wurtzite gallium nitride, Be–As defect pair (BeGa–AsN) | r2SCAN (remark: As_N–Be_Ga can rearrange into a lower defect) | lowest energy found at a separation of 3.23 Å relative to the nearest-neighbor pair (charge state -1) 0.65 eV | lowest energy found at a separation of 3.73 Å relative to the nearest-neighbor pair (charge state -1) 0.52 eV | lowest energy found at a separation of 3.74 Å relative to the nearest-neighbor pair (charge state -1) 0.48 eV | lowest energy found at a separation of 4.54 Å relative to the nearest-neighbor pair (charge state -1) 0.35 eV